Computed values

Within r2SCAN, Y8C3NS4 (R-3m) is found to have a temperature coefficient of resistance (TCR) at 300 K of 0.43 % per K, an electrical resistivity at 77 K of 2.0 μΩ cm, a ρ_wire (8 nm, 300 K, best of three axes) of 67 μΩ cm, an electronic mean free path λ at T = 300 K weighted by contribution to the current of 15 nm, a Drude scattering time τ at 300 K of 21 fs and an electronic contribution to the thermal conductivity at 300 K (Wiedemann–Franz law) of 31 W m-1 K-1.
Within r2SCAN+SOC, CuPtSb (F-43m) (remark: doubtful: it includes the strain energy of another functional's geometry) is found to have an enthalpy of formation of -0.22 eV atom⁻¹.
Within r2SCAN, Sc4O (Pm-3m) is found to have a Sc 3d contribution to N(E_F) in states per eV per Sc atom of 0.68 and an O 2p contribution to N(E_F) in states per eV per O atom of 0.027.
Within r2SCAN + SOC, conduction-band electrons in CuTe₂Br (P2₁/c, no. 14) (remark: The undoped crystal's own electrons and holes change the coefficient by 10 μV/K or more up to 10¹⁸ per cm³ at 600 K and up to 10¹⁹ at 900 K, and the second set's often at heavier doping and lower temperature too. Those values hang on the gap, and on giving electrons and holes the same relaxation time. r2SCAN usually makes a gap too narrow. HSE06 gives these bands a gap of 1.25 eV) is found to have a maximum power factor divided by relaxation time at 300 K of 7.7 ×10¹⁰ W/(m K² s), a maximum power factor divided by relaxation time at 600 K of 17 ×10¹⁰ W/(m K² s) and a maximum power factor divided by relaxation time at 900 K of 24 ×10¹⁰ W/(m K² s).
Mg₂HfAu₂Ga₂ (R3̄m, no. 166) was studied in HSE06 (remark: doubtful: it includes the strain energy of another functional's geometry), where its enthalpy of formation equals -0.44 eV atom⁻¹.
Within BLYP, TiCr₅ (C2/m, no. 12) is found to have a near-Fermi-level density of states (DOS, window half-width ≈ 0.2 eV) of 0.726 states/eV per atom.
The (01-11) surface of LiGdTe2 (P3m1) was studied in r2SCAN (remark: may be polar), where its surface energy σ equals 0.42 J/m2.
Within r2SCAN, Sr₂Ge₂S₅ (P2₁/c, no. 14) is found to have a minimum germanium–sulfur bond distance d_min of 2.18 Å and a minimum strontium–sulfur bond distance d_min of 2.97 Å.